Calculated properties

Task: estimate the r2SCAN+U+rVV10 result for Ga₂VBr₂Cl₆ (P3̄).
Answer: calculated electronic band gap of a single layer 3.17 eV

Q: What does r2SCAN+rVV10 give for a film of As₂S₃(010) on Sb₂Te₃(0001)?
A: The W_sep is 0.272 J m-2, the minimum distance across the interface d_min is 3.42 Å and the interfacial dipole is 0.129 eV.

Task: estimate the r2SCAN meta-GGA result for Ca₃Ir₄Si₄ (Immm).
Answer: density of states at the Fermi energy including spin-orbit interaction 0.36 per eV per atom and cohesive energy including spin-orbit coupling 5.46 eV/atom

Task: estimate the HSE06+D3(BJ) result for In3GaSe2S2 (R3m) (at 3 GPa).
Answer: lowest ω_opt(Γ) (< 0 if imaginary) 33.48 cm-1

Q: What does r2SCAN+SOC give for Ir₃PtSn₈ (Pm3̄m)?
A: The formation energy per atom is -0.34 eV/atom.

Q: What does r2SCAN meta-GGA give for Na3Cr2ZrSe6 (C2/m)?
A: The net magnetic moment μ is 0.58 μB/atom.

Q: What does r2SCAN meta-GGA give for Ca₇Ge₃N₂ (Cmmm)?
A: The atomic volume is 22.2 Å^3/atom.

Task: estimate the r2SCAN+rVV10 result for La₄Sb₂AsS (P2/m).
Answer: density of states at the Fermi energy including spin-orbit interaction 0.29 per eV per atom

Q: What does HSE06 hybrid DFT give for RbCuGaF6 (C2)?
A: The largest sphere-integrated Cu moment magnitude is 0.83 Bohr magnetons.

Task: estimate the r2SCAN with HSE06 band edges result for C on O's site in Al2O3 (Pna21) (site 4a at 0.02 0.82 0.13).
Answer: no. of unpaired electrons for defect charge -2 0.00

Task: estimate the r2SCAN meta-GGA result for the CsCl-type ScPd(221) surface.
Answer: E_vac − EF 3.44 eV

Q: What does r2SCAN+rVV10 with HSE06 band edges give for Te on Sb's site in CdAlSbTe (R3m) (in the growth that favours it most)?
A: The formation energy at the VBM for charge state +1 is -0.46 eV, the formation energy at the VBM for charge state 0 is 1.31 eV and the formation energy at the VBM for charge state -1 is 3.19 eV.

Task: estimate the r2SCAN meta-GGA result for Ca₂AcCuS₄ (Cmcm).
Answer: effective mass of electrons along the crystallographic a axis 0.38 m_e, electron effective mass along the b axis 0.57 m_e and conduction-band effective mass along c 0.73 m_e

Q: What does r2SCAN+rVV10 give for the 119Sn Mössbauer resonance in C₁₂H₁₄F₃NO₄SSn (P1̄)?
A: The chemical isomer shift of tin relative to SnO₂ or CaSnO₃ is 3.39 mm/s, the QS(Sn) is 3.01 mm/s, the tin electric field gradient (Vzz) is -35.7 ×10²¹ V/m² and the EFG asymmetry parameter η at the Sn site is 0.32.

Task: estimate the r2SCAN+D3(BJ) result for C2H8ClNOGe (P-1) (at 4.5 GPa).
Answer: calculated direct band gap 4.763 eV

Q: What does r2SCAN+U give for the BiMnInO₅(100) surface (Pbam)?
A: The surface formation energy is 0.97 J m-2.

Task: estimate the Boltzmann equation in the hybrid HSE06 result for MgNiMn₃O₈ (Pmn2₁) (temperature: 300) (remark: without scattering by spins).
Answer: HSE06-BTE ⟨κl⟩ at 300 K 15.97 W m⁻¹ K⁻¹, κL along the lowest-κL direction (HSE06, 300 K) 9.26 W m⁻¹ K⁻¹ and κL,max/κL,min (HSE06, 300 K) 2.16

Task: estimate the r2SCAN+U result for Li₄Ni₃SnO₈ (C2/m).
Answer: calculated electronic band gap Eg with SOC included 0.36 eV

Task: estimate the r2SCAN meta-GGA result for Dy₄Co₃Ga₁₆ (P4/mmm).
Answer: ρλ product along the least favorable axis 101 ×10⁻¹⁶ Ω m²

Q: What does DFT (PBEsol) give for VWO₅ (Amm2)?
A: The mean density of states in a window of roughly ±0.2 eV centred on EF is 0.390 states/eV per atom, the spin polarization P close to the Fermi level is 69.17 % and the maximum local spin moment is 0.584 Bohr magnetons.

Q: What does HSE06 hybrid DFT give for C₁₀H₂₃NO₄ (P1̄)?
A: The calculated band gap is 5.20 eV.

Task: estimate the r2SCAN meta-GGA result for Ga in Au at 650 K.
Answer: ΔG_seg at grain boundaries -0.373 eV, grain boundary segregation energy for the lowest-energy site -0.392 eV and volume change per dissolved impurity atom -1.578 Å^3

Q: What does r2SCAN + spin-orbit coupling give for Ag2CuSbS4 (I-42m) (remark: The undoped crystal's own electrons and holes change the coefficient by 10 μV/K or more up to 10¹⁹ per cm³ at 300 K, up to 10²⁰ at 600 K and up to 10²⁰ at 900 K, and the second set's often at heavier doping and lower temperature too. Those values, of which some even have their sign reversed, hang on the gap, and on giving electrons and holes the same relaxation time. r2SCAN usually makes a gap too narrow. HSE06 gives these bands a gap of 0.68 eV)?
A: The intrinsic S at T = 300 K (DOS scattering model) is -43 μV/K, the intrinsic S at T = 600 K (DOS scattering model) is -21 μV/K and the intrinsic S at T = 900 K (DOS scattering model) is -10 μV/K.

Q: What does PBEsol+DMFT give for Ni₃Ir₄ (I4/mmm)?
A: The largest local d moment surviving at long times in the paramagnet is 0.188 Bohr magnetons, the maximum equal-time d-shell moment is 1.054 Bohr magnetons and the mass enhancement m*/m is 1.344.

Task: estimate the DFT (PBEsol) result for TiMoAg₃Al₃ (Pmmm).
Answer: mean density of states in a window of roughly ±0.4 eV centred on EF 0.724 states/eV per atom

Task: estimate the r2SCAN + spin-orbit coupling result for conduction-band electrons in CaIn₂P₂ (R3̄m) (remark: The undoped crystal's own electrons and holes change the coefficient by 10 μV/K or more up to 10¹⁸ per cm³ at 900 K, and the second set's often at heavier doping and lower temperature too. Those values hang on the gap, and on giving electrons and holes the same relaxation time. r2SCAN usually makes a gap too narrow. HSE06 gives these bands a gap of 1.12 eV).
Answer: (S²σ/τ)_max at T = 300 K subject to abs(S) ≥ 100 μV/K 6.6 ×10¹⁰ W/(m K² s)

Task: estimate the HSE06 hybrid DFT result for N on S's site in Cu2GeS3 (Imm2) (site 2b at 0 0.5 0.26).
Answer: (-/0) charge transition level above the VBM 0.04 eV and (-/0) charge transition level below the CBM 0.61 eV

Q: What does r2SCAN meta-GGA give for TiRuTe (F-43m)?
A: The formation energy per atom is -0.69 eV/atom.

Task: estimate the DFT (PBEsol) result for Re substituting for Al in AgAlO2 (P63/mmc) (1 in 8) (remark: doubtful: the moment doesn't fit the electron count, so bands are partly filled on this k-mesh).
Answer: total spin magnetic moment of the cell 2.28 Bohr magnetons and maximum local spin moment 1.357 Bohr magnetons

Q: What does vdW-DF2 give for rock-salt PbSe (Fm-3m)?
A: The calculated band gap is 0.66 eV.
When it is measured, the band gap is 0.26 eV (NaCl type, at L).

Q: What does r2SCAN meta-GGA give for Y2ZrAlN (P4/mmm)?
A: The average imaginary part of the interband relative permittivity (800–2500 nm) is 8.0.

Task: estimate the HISS+SOC result for Tl2SnHg2Te4 (C2/m).
Answer: calculated band gap 0.75 eV